Calculated properties

Pt3Sn2Sb (Cmcm, orthorhombic)
functional: r2SCAN
optical dielectric constant (real part, 633 nm): -7.6
imaginary part of the dielectric constant at a wavelength of 633 nm: 16

rock-salt MgO, Sc_Mg-Sc_Mg associate
functional: r2SCAN
E_b (Sc_Mg (q = +1) + Sc_Mg (q = +1) ⇌ (Sc_Mg-Sc_Mg) (q = +2), isolated defects minus complex): -0.49 eV
E_b (Sc_Mg (q = 0) + Sc_Mg (q = +1) ⇌ (Sc_Mg-Sc_Mg) (q = +1), isolated defects minus complex): 0.84 eV
E_b (Sc_Mg (q = 0) + Sc_Mg (q = 0) ⇌ (Sc_Mg-Sc_Mg) (q = 0), isolated defects minus complex): 1.25 eV